First-principles data

In the lab, Ag (Fm-3m) shows a shear modulus of 30 GPa (bulk), a Young's modulus of 75.8 GPa (fcc, average), a C11 of 120 GPa (fcc, single crystal, 298 K), a C12 of 93 GPa (single crystal, 300 K) and a C44 of 46.1 GPa (A1, single crystal, 298 K, adiabatic). When Ag [Fm-3m] is calculated with EAM (force field), the G$_{Hill}$ is 29.82 GPa, the isotropic Young's modulus in the Voigt–Reuss–Hill (VRH) scheme is 81.66 GPa, the elastic tensor component C$_{11}$ is 124.7 GPa, the elastic tensor component C$_{12}$ is 93.76 GPa and the elastic tensor component C$_{44}$ is 46.21 GPa. When Zr$_{2}$TiN [P6$_{3}$/mmc, no. 194] is calculated with PET-MAD-S 1.6 (machine-learned potential), the G$_{Hill}$ is 70.16 GPa, the isotropic Young's modulus in the Voigt–Reuss–Hill (VRH) scheme is 176.2 GPa, the elastic tensor component C$_{11}$ is 241.8 GPa, the elastic tensor component C$_{12}$ is 75.31 GPa, the elastic tensor component C$_{13}$ is 58.12 GPa and the elastic tensor component C$_{33}$ is 217.0 GPa. When HfNbAl$_{6}$ [Cmmm, no. 65] is calculated with PET-OMAD-S (machine-learned potential), the G$_{Hill}$ is 86.14 GPa, the isotropic Young's modulus in the Voigt–Reuss–Hill (VRH) scheme is 205.5 GPa, the highest phonon frequency at q = 0 for the cell used in the calculation is 349.0 cm-1, the mixing energy relative to HfAl$_{3}$ and NbAl$_{3}$ in the I4/mmm structure is 11.52 meV/atom, the VRH Poisson's ratio is 0.193 and the polycrystalline longitudinal sound velocity is 6.404 km s⁻¹. We ran PET-OMAD-S (machine-learned potential) on KTlO2 [R-3m] and found that its G$_{Hill}$ is 33.29 GPa, its isotropic Young's modulus in the Voigt–Reuss–Hill (VRH) scheme is 87.40 GPa, its elastic tensor component C$_{11}$ is 135.4 GPa, its elastic tensor component C$_{12}$ is 74.06 GPa, its elastic tensor component C$_{13}$ is 42.21 GPa and its elastic tensor component C$_{33}$ is 120.1 GPa. When Ba (A2, Im-3m) at ambient pressure is measured, the shear modulus is 4.86 GPa (298 K). When Ba (Im-3m) at ambient pressure is measured, the C11 is 12.6 GPa (single crystal), the C12 is 8 GPa (single crystal) and the C44 is 9.5 GPa (single crystal). When Ba (bcc, Im-3m) at ambient pressure is measured, the Young's modulus is 12.7 GPa and the Poisson's ratio is 0.28 (polycrystal, derived from measured elastic moduli). We ran PET-OMAD-S (machine-learned potential) on Ba [Im-3m] (at 1.5 GPa) and found that its G$_{Hill}$ is 1.53 GPa, its isotropic Young's modulus in the Voigt–Reuss–Hill (VRH) scheme is 4.43 GPa, its elastic tensor component C$_{11}$ is 13.63 GPa, its elastic tensor component C$_{12}$ is 13.21 GPa, its elastic tensor component C$_{44}$ is 4.16 GPa and its VRH Poisson's ratio is 0.445. When InAl$_{2}$P$_{2}$As [I$\bar{4}$m2, no. 119] is calculated with GFN1-xTB (tight binding), the G$_{Hill}$ is 26.88 GPa, the isotropic Young's modulus in the Voigt–Reuss–Hill (VRH) scheme is 71.30 GPa, the elastic tensor component C$_{11}$ is 109.7 GPa, the elastic tensor component C$_{12}$ is 44.29 GPa, the elastic tensor component C$_{13}$ is 57.63 GPa and the elastic tensor component C$_{33}$ is 80.76 GPa. Experiment gives unstrained TiCu (amorphous) a Young's modulus of 98.1 GPa. When TiCu [P4/mmm, no. 123] (at the lattice parameters of TiGa) is calculated with DFT-r2SCAN (remark: doubtful), the G$_{Hill}$ is 43.38 GPa, the isotropic Young's modulus in the Voigt–Reuss–Hill (VRH) scheme is 111.9 GPa, the elastic tensor component C$_{11}$ is 149.8 GPa, the elastic tensor component C$_{12}$ is 39.51 GPa, the elastic tensor component C$_{13}$ is 72.03 GPa and the elastic tensor component C$_{33}$ is 134.4 GPa. We ran DFT-PBE on CuAgI$_{2}$ [P$\bar{4}$m2, no. 115] and found that its G$_{Hill}$ is 9.20 GPa, its isotropic Young's modulus in the Voigt–Reuss–Hill (VRH) scheme is 25.15 GPa, its VRH Poisson's ratio is 0.367, its polycrystalline longitudinal sound velocity is 2.831 km s⁻¹, its polycrystalline transverse sound velocity is 1.298 km s⁻¹ and its θ$_{D}$ from the mean sound velocity is 136.7 K. In experiments on SiC (6H, P63mc), the Young's modulus is 401 GPa (ceramic, sintered with 0.6 wt% B and 2 wt% C, 1.9% porosity, 96% 6H, flexure with strain gages). In experiments on unstrained SiC (α, P63mc), the shear modulus is 177 GPa (ceramic, sintered). When 2H-SiC [P63mc] (+3% biaxial strain in the (0001) plane) is calculated with DFT-PBEsol, the G$_{Hill}$ is 173.5 GPa, the isotropic Young's modulus in the Voigt–Reuss–Hill (VRH) scheme is 393.1 GPa, the elastic tensor component C$_{11}$ is 422.8 GPa, the elastic tensor component C$_{12}$ is 61.11 GPa and the elastic tensor component C$_{13}$ is 37.90 GPa. We ran PET-OMAD-S (machine-learned potential) on GaBSb$_{2}$ [P$\bar{4}$m2, no. 115] and found that its G$_{Hill}$ is 38.17 GPa, its isotropic Young's modulus in the Voigt–Reuss–Hill (VRH) scheme is 96.72 GPa, its elastic tensor component C$_{11}$ is 125.2 GPa, its elastic tensor component C$_{12}$ is 28.55 GPa, its elastic tensor component C$_{13}$ is 50.78 GPa and its elastic tensor component C$_{33}$ is 113.1 GPa. When ordered InSb$_{0.5}$P$_{0.5}$ [P$\bar{4}$m2, no. 115] is calculated with DFT-PBEsol, the G$_{Hill}$ is 24.02 GPa, the isotropic Young's modulus in the Voigt–Reuss–Hill (VRH) scheme is 62.50 GPa, the highest phonon frequency at q = 0 for the cell used in the calculation is 283.6 cm-1, the mixing energy relative to InP and InSb in the F$\bar{4}$3m structure is 49.19 meV/atom, the VRH Poisson's ratio is 0.301 and the polycrystalline longitudinal sound velocity is 3.980 km s⁻¹. When SrWSe$_{4}$ [I4$_{1}$/a, no. 88] is calculated with PET-OMAD-S (machine-learned potential), the G$_{Hill}$ is 9.29 GPa, the isotropic Young's modulus in the Voigt–Reuss–Hill (VRH) scheme is 25.45 GPa, the elastic tensor component C$_{11}$ is 49.98 GPa, the elastic tensor component C$_{12}$ is 25.64 GPa, the elastic tensor component C$_{13}$ is 25.70 GPa and the elastic tensor component C$_{33}$ is 40.00 GPa. When BAlP2 [R3m] is calculated with DFT-PBEsol, the G$_{Hill}$ is 72.19 GPa, the isotropic Young's modulus in the Voigt–Reuss–Hill (VRH) scheme is 177.2 GPa, the elastic tensor component C$_{11}$ is 198.2 GPa, the elastic tensor component C$_{12}$ is 48.24 GPa and the elastic tensor component C$_{13}$ is 52.95 GPa. Measurements on unstrained RbBr (NaCl structure, Fm-3m) find a Young's modulus of 16.71 GPa (polycrystal, 298 K, Voigt-Reuss-Hill average of single-crystal constants, from single-crystal elastic constants). Measurements on unstrained RbBr (rock salt, Fm-3m) find a shear modulus of 6.46 GPa (single crystal, 300 K, Hill average of measured single-crystal constants, ultrasonic pulse). When RbBr [Fm$\bar{3}$m, no. 225] (at the lattice parameters of RbI) is calculated with DFT-PBE, the G$_{Hill}$ is 3.55 GPa, the isotropic Young's modulus in the Voigt–Reuss–Hill (VRH) scheme is 8.16 GPa, the elastic tensor component C$_{11}$ is 7.14 GPa, the elastic tensor component C$_{12}$ is 2.27 GPa and the elastic tensor component C$_{44}$ is 4.57 GPa. We ran PET-OMAD-S (machine-learned potential) on CaGaGeH [P3m1, no. 156] and found that its G$_{Hill}$ is 33.38 GPa, its isotropic Young's modulus in the Voigt–Reuss–Hill (VRH) scheme is 83.04 GPa, its elastic tensor component C$_{11}$ is 130.9 GPa, its elastic tensor component C$_{12}$ is 46.55 GPa, its elastic tensor component C$_{13}$ is 27.08 GPa and its elastic tensor component C$_{33}$ is 62.83 GPa. When antiperovskite Sr$_{3}$NSb [Pm$\bar{3}$m, no. 221] is calculated with DFT-PBEsol, the G$_{Hill}$ is 41.60 GPa, the isotropic Young's modulus in the Voigt–Reuss–Hill (VRH) scheme is 97.95 GPa, the elastic tensor component C$_{11}$ is 111.5 GPa, the elastic tensor component C$_{12}$ is 20.13 GPa and the elastic tensor component C$_{44}$ is 39.07 GPa.